DFT results

crystal; functional; remark; r2SCAN+U anisotropy ratio (max/min) of the lattice thermal conductivity at 300 K; lowest directional κL at 300 K (r²SCAN+U) [W m-1 K-1]; average lattice thermal conductivity at 300 K from the Boltzmann transport equation with r2SCAN+U [W m-1 K-1]
triclinic BiNiO₃; Boltzmann equation in r2SCAN+U; without scattering by spins; 1.47; 2.62; 3.18